HSE gives Ti4B2SnPb (P2/m) a lowest zone-center optical phonon frequency (negative if imaginary) of 69.35 cm⁻¹. HSE predicts that Pd3Si2 (R-3m, rhombohedral) has a lowest zone-center optical phonon frequency (negative if imaginary) of 59.31 cm⁻¹. HSE gives In2O3 (C2/m, monoclinic) (+3% uniaxial strain along [100]) a lowest zone-center optical phonon frequency (negative if imaginary) of -28.30 cm⁻¹. PET-MAD-S 1.6+D3(BJ) (machine-learned potential) gives Y4Se3SCl4 (Fmm2) (+0.75% shear strain between [100] and [001]) a lowest zone-center optical phonon frequency (negative if imaginary) of 61.77 cm⁻¹. HSE gives ZnScAsSe (R3m) a lowest zone-center optical phonon frequency (negative if imaginary) of 44.92 cm⁻¹. PET-OMat-S (machine-learned potential) gives Ba2AuIn3 (Cm, monoclinic) a lowest zone-center optical phonon frequency (negative if imaginary) of 46.00 cm⁻¹. AM05 predicts that FrRbAg2Te2 (P-3m1, trigonal) has a lowest zone-center optical phonon frequency (negative if imaginary) of 31.82 cm⁻¹. GGA-PBEsol gives chalcopyrite CuAlS2 (+3% uniaxial strain along [001]) a lowest zone-center optical phonon frequency (negative if imaginary) of 83.23 cm⁻¹, a mean clamped-ion dielectric constant of 6.945, an orientationally averaged refractive index in the long-wavelength limit of 2.635 and a birefringence (ne − no) of 0.033. As measured, unstrained CuAlS2 (chalcopyrite, I-42d) has a refractive index of 2.4. MACE-MPA-0 (machine-learned potential) predicts that EuBi2O4I (P4/mmm) has a lowest zone-center optical phonon frequency (negative if imaginary) of 26.81 cm⁻¹. WC predicts that AuAgF6 (R-3, rhombohedral) (remark: doubtful: it relaxed to a cell whose proportions differ from the given one's by over 8%) has a lowest zone-center optical phonon frequency (negative if imaginary) of 89.63 cm⁻¹. EAM (force field) gives Pt8Cu (I4/mmm, tetragonal) a lowest zone-center optical phonon frequency (negative if imaginary) of 83.04 cm⁻¹. CHGNet 0.3.0+D3(BJ) (machine-learned potential) predicts that MgBe5S2Te4 (P3m1, trigonal) (+3% uniaxial strain along [0001], other dimensions held) has a lowest zone-center optical phonon frequency (negative if imaginary) of 26.56 cm⁻¹.